Computed values

According to PBEsol, with the gap widened to HSE06's, BaHfN2 (space group P4/nmm) has an electronic permittivity with the gap widened to HSE06's of 6.2 and a static permittivity with the gap widened to HSE06's of 31.4.
At the PBEsol, with the gap widened to HSE06's level, K3Ag3As2 (space group R-3m) shows an electronic permittivity with the gap widened to HSE06's of 7.7 and a static permittivity with the gap widened to HSE06's of 13.2.